crystal, space group, method, remark, result
LaBiO3, Pnma, PBEsol, -, unit cell volume (20 atoms) 336.3 Å³
CsYSTe, R3m, LAK, -, unit cell volume (hexagonal axes) 421.7 Å³; number of formula units Z 3
GdGaSn2, Cmcm, r²SCAN, -, unit cell volume 407.8 Å³; number of atoms in the cell 16
Pd, Fm-3m, PET-OMat-S (machine-learned potential), -, unit cell volume (4 atoms) 61.31 Å³
VReIr, Pnma, r²SCAN, -, unit cell volume (Z = 4) 169.4 Å³; volume per atom 14.12 Å³
Al2PAs, P3m1, PBEsol, -, unit cell volume (12 atoms) 259.4 Å³
W2Mo2Se7Te, P3m1, PBE+D3(BJ), -, unit cell volume 242.8 Å³; number of atoms in the cell 12
Fe8Rh3Pt2Ni3, Amm2, SevenNet-0 (machine-learned potential), doubtful: it relaxed to a cell whose proportions differ from the given one's by over 8%, unit cell volume (Z = 2) 412.1 Å³; volume per atom 12.88 Å³
Ca2YS3, P-3m1, PBEsol, -, unit cell volume (6 atoms) 128.7 Å³
ScRhSn, P-62m, r²SCAN, -, unit cell volume (9 atoms) 167.8 Å³; volume per atom 18.65 Å³
Y2PoTe, P4/mmm, HSE06, -, unit cell volume (Z = 1) 120.5 Å³
Ca2Sn3As, Cm, HISS, -, unit cell volume 649.0 Å³; number of formula units Z 4